r²SCAN+U run on TlAg2CoF8 in #10 finished: energy above the convex hull = 34 meV atom⁻¹, mass per unit volume = 5.81 g/cm^3, heat of formation with spin-orbit effects included = -1.764 eV per atom
r²SCAN+rVV10 run on ZnBeTe2 in Cm finished: pressure coefficient of the band gap dE_g/dP = -23.4 meV/GPa, calculated slope of E_g versus the natural logarithm of volume = 1.31 eV, calculated direct band gap deformation potential ∂E_g,dir/∂ln V = -0.49 eV, bulk modulus −V(∂P/∂V) = 55.9 GPa
r²SCAN+U run on manganese metasilicate(110) surface in #60, top layer O, then Mn finished: displacement of surface oxygen atoms away from the middle of the slab = -0.01 Å
r²SCAN+rVV10 run on MnInAlTe4 in #82, absolute temperature 300 K finished: median mean free path of heat carriers = 82 nm, median group velocity v_g of the heat carriers = 1.6 km s⁻¹, median lifetime of heat-carrying phonons = 47 ps